Calculated properties

Crystal; Space group; System; Method; Remark; Result
NiSi on a Si (001) substrate, with segregated Au; -; -; r2SCAN with HSE06 band edges; this method failed its lab check; "ΦBn 0.59 eV; ΦBp 0.53 eV"
Ag1 Al1 Mg2 O4; I-42m, #121; -; HISS; -; volume per atom 12.1 Å³ per atom
cadmoselite (cadmium selenide); -; Ta_Cd center; HSE06; further charges may be stable; "ZPL energy for electron capture by the +3 charge state 0.91 eV; relaxation energy for electron capture in charge state +3 0.28 eV; ⟨ħω⟩ (e⁻ capture, initial q = +3) 23 meV; lower-bound Huang-Rhys factor for capture of an electron by the defect with charge +3 12.2; classical barrier height Eb for radiationless electron capture at defect charge +3 0.35 eV; peak emission energy Eem for electron capture at charge +3 (if radiative) 0.63 eV"
Cu1 La3 Se7 Si1; P6_3, #173; holes in the valence band; r2SCAN + SOC; -; "thermopower at 300 K for a doping level of 1e+18 cm⁻³ 524 μV K⁻¹; thermopower at 300 K for a doping level of 1e+19 cm⁻³ 330 μV K⁻¹; thermopower at 300 K for a doping level of 1e+20 cm⁻³ 166 μV K⁻¹; thermopower at 300 K for a doping level of 1e+21 cm⁻³ 47 μV K⁻¹"
Ba1 In1 O1; Pmma, #51; -; PBEsol; -; calculated bandgap 0.00 eV
Cd5 S1 Se1 Te3; R3m, #160; ε_[0001] = +0.8%, uniaxial; r2SCAN; -; wavenumber of the lowest-lying optical phonon at the Brillouin zone centre (negative if imaginary) 21.33 cm-1
Ba2ThTcO6; Fm-3m; -; r2SCAN; -; unsigned on-site spin magnetic moment (Tc, w/ SOC) 1.69 μ_B
F5 Fr1 Ni1 Pd1; Imma, #74; -; r2SCAN+U; -; "maximum sphere-projected spin moment 1.74 μ_B; average spin splitting within 1 eV below the valence band maximum 0.023 eV; mean spin splitting ⟨ΔEs⟩ of the empty bands (lowest 1 eV) 0.036 eV; E(best non-AM order) − E(best AM order) 1.0 meV per magnetic atom"
Ba1 La1 O6 Sc1 Zr1; P2_1, #4; -; r2SCAN; -; static dielectric constant 31.9
Fe3 Mn1 P4; Pm, #6; -; r2SCAN; -; "d(log moment)/d(log volume) 2.99; bulk modulus (K) 155 GPa"
CdCON2H4Cl2; P-1, #2; conduction-band electrons; r2SCAN + SOC; -; "maximum S²σ/τ at 300 K 3.2 ×10¹⁰ W/(m K² s); maximum S²σ/τ at 600 K 8.4 ×10¹⁰ W/(m K² s); maximum S²σ/τ at 900 K 13 ×10¹⁰ W/(m K² s)"
Pd3 Ti1 Zr2; Cmmm, #65; -; r2SCAN; -; "width of the hyperbolic region 0.00 eV; mean interband ε″ (800–2500 nm) 47"